- IrNiP (Pnma, orthorhombic): r2SCAN unit cell volume 152.4 Å³, number of atoms in the cell 12, volume per atom 12.70 Å³
- Ta₂ScS₆ (P-31m, trigonal): r2SCAN+rVV10 unit cell volume 184.7 Å³, number of formula units Z 1, volume per atom 20.52 Å³
- Mg₄Se₂I₃Br (Cm, monoclinic): optB86b-vdW volume of the conventional unit cell 547.4 Å³, number of formula units Z 2
- Pd₈Mg₆SbAs (P2/m, monoclinic): PBEsol unit-cell volume (16 atoms) 252.6 Å³
- orthorhombic gadolinium ferrite: r2SCAN unit cell volume (Z = 4) 229.4 Å³
- Ni₄Pd (C2/m, monoclinic): MEAM (force field) unit-cell volume (10 atoms) 118.3 Å³, volume per atom 11.83 Å³
- In₅P₄Sb (I-4m2, tetragonal): PET-MAD-S 1.6 (machine-learned potential) volume of the unit cell 547.4 Å³, number of formula units Z 2
- Ga₃AlIn₂As₆ (P1, triclinic): r2SCAN cell volume 294.4 Å³, number of atoms in the cell 12